First-principles data

When an a-Si0.9Ti0.1O1.71N0.19/gallium nitride gate stack is calculated with r2SCAN with hybrid band edges (remark: a learned potential made the glass), the valence-edge offset (barrier for holes from GaN into Si0.9Ti0.1O1.71N0.19) is 1.283 eV.

We ran r2SCAN with HSE06 band edges on a Cd3Rh gate on a-Al2O3 (remark: a learned potential made the glass; doubtful) and found that its Schottky barrier Φ_p is 4.56 eV.

When an orthorhombic gallium(001) contact to monoclinic Bi2Se3O10(110) is calculated with r2SCAN+rVV10 with HSE06 band edges (remark: this method failed a lab check: a barrier's change between two metals on one substrate), the Schottky barrier Φ_p is 3.57 eV.

When an a-Al0.5B0.5O0.91N0.39/gallium nitride gate stack is calculated with r2SCAN with hybrid band edges (remark: a learned potential made the glass), the valence-edge offset (barrier for holes from GaN into Al0.5B0.5O0.91N0.39) is 0.308 eV.